compound  symmetry  functional  result
As$_2$K$_2$O$_6$Th  R$\bar{3}$m  r2SCANh  unit cell volume (hexagonal axes, 33 atoms) 569.2 Å³; volume per atom 17.25 Å³
AlPtSi  P4/nmm  SevenNet-0 (machine-learned potential)  unit cell volume 100.3 Å³; number of formula units Z 2; volume per atom 16.71 Å³